Simulation summary

| compound | symmetry | system | theory | scattering efficiency of the strongest Raman line between 120 and 400 cm⁻¹ [10⁻⁹ per cm and steradian] | scattering efficiency of all the Raman lines between 120 and 400 cm⁻¹, longitudinal ones aside [10⁻⁹ per cm and steradian] | share of the strongest Raman line between 120 and 400 cm⁻¹ in the spectrum's area [%] | highest vibration at Γ, without the longitudinal shift [cm⁻¹] |
|---|---|---|---|---|---|---|---|
| Cl3 Cs2 Ge1 I1 | No. 62 | window: 120 400 | DFT (r2SCAN) | 1058.3 | 2516.8 | 36 | 297 |